Computed values

Calculations on Ruddlesden-Popper Ba2SnO4 with PBE yield a unit cell volume (Z = 2) of 241.6 Å³. With r²SCAN+U, we obtain for triclinic Sr2CuNi2GaTe2O12 (space group P-1) a unit cell volume (40 atoms) of 534.4 Å³. With r2SCAN, we obtain for A15 Ta3Sn a unit cell volume of 148.4 Å³ and a number of atoms in the cell of 8. Calculations on hexagonal Ta6AlSiC4 (space group P-6m2) with MACE-MPA-0 (machine-learned potential) yield a volume of the conventional unit cell of 155.2 Å³ and a number of atoms in the cell of 12. With PBEsol, we obtain for LuCoAl4 (space group Cmcm) a volume of the conventional unit cell of 391.9 Å³ and a number of formula units Z of 4. Calculations on LiTa2S4 (space group P-3m1) with r2SCAN yield a unit-cell volume of 123.8 Å³ and a number of atoms in the cell of 7. With r2SCAN, we obtain for rhombohedral Na2ScO6I (space group R-3) a unit cell volume (hexagonal axes) of 349.5 Å³ and a number of atoms in the cell of 30. Calculations on K2BaCl4 (space group I-42d) with PBE yield a unit cell volume of 852.3 Å³ and a number of formula units Z of 4.